With r2SCAN+rVV10, we obtain for La2NbO4 in Ama2 a cell volume V of 870.2 Å³ and a number of formula units Z of 8.
With HSE, we obtain for BaPt<sub>3</sub> in R-3m a cell volume V (hexagonal axes) of 295.1 Å³ and a number of formula units Z of 3.
Calculations on Ir<sub>2</sub>RhV in P4/mmm with r²SCAN yield a unit cell volume (Z = 1) of 54.75 Å³ and a volume per atom of 13.69 Å³.
With Hartree-Fock, we obtain for CaMgO<sub>10</sub>Ti<sub>4</sub> in Amm2 a unit-cell volume (Z = 2) of 452.4 Å³.